Compound; Symmetry; Case; Theory; Remark; Result
β-silicon nitride; -; V_Si–O_i pair; HSE; "v_Si–O_i can rearrange into a lower defect; shallow levels aren't counted"; highest stable charge 3 e
alpha-quartz germanium dioxide; P3_121, no. 152; Al_Ge–Al_Ge pair; HSE; "the host may rearrange around Al_Ge–Al_Ge(+1); a lower state of Al_Ge–Al_Ge(+1) may be missing; shallow levels aren't counted"; highest stable charge 1 e
monoclinic hafnium oxide; -; N_O–Sn_Hf pair; HSE; "the host may rearrange around N_O–Sn_Hf(+5); shallow levels aren't counted"; highest stable charge 5 e
calcium fluoride; Fm-3m, no. 225; Na_Ca; HSE; shallow levels aren't counted; "highest stable charge 1 e; lowest stable charge -1 e"
baddeleyite (zirconia); -; Ge_Zr–Si_Zr pair; HSE; "a level of Ge_Zr–Si_Zr may be missing; shallow levels aren't counted"; highest stable charge 1 e
2H-WSe2; P63/mmc; Mo on W's site next to a vacancy of W; HSE; shallow levels aren't counted; "highest stable charge 0 e; lowest stable charge -3 e"
boron nitride; F-43m, no. 216; O_N–V_B pair; HSE; shallow levels aren't counted; "highest stable charge 1 e; lowest stable charge -2 e"
wurtzite gallium nitride; -; Li_Ga–Li_i pair; HSE; shallow levels aren't counted; "highest stable charge 1 e; lowest stable charge -1 e"
alpha-quartz silica; P3_221, no. 154; H_i–H_i pair; HSE; "H_i–H_i(+2) is lower with its parts further apart; shallow levels aren't counted"; highest stable charge 2 e
C; Fd-3m; As on C's site next to Si on C's site; HSE; shallow levels aren't counted; "highest stable charge 1 e; lowest stable charge -1 e"
cubic gallium phosphide; -; Zn_Ga–Zn_Ga pair; HSE; shallow levels aren't counted; "highest stable charge 0 e; lowest stable charge -2 e"
diamond cubic Si; Fd-3m; vacancy of Si next to interstitial H; HSE; shallow levels aren't counted; "highest stable charge 1 e; lowest stable charge -1 e"
cassiterite (tin dioxide); -; N_O–Nb_Sn pair; HSE; "N_O–Nb_Sn(+6) may not be converged; the host may rearrange around N_O–Nb_Sn(+6); shallow levels aren't counted"; highest stable charge 6 e
sapphire (alumina); -; Ge_Al–Si_Al pair; HSE; shallow levels aren't counted; "highest stable charge 2 e; lowest stable charge -2 e"